Calculated properties

Task: estimate the PBEsol result for SrAg₂Ga (space group R3̄m) (+1.6% strain along the [11̄00] axis, no transverse cell relaxation) (remark: doubtful).
Answer: energy relative to the unstrained structure 1.988 meV atom⁻¹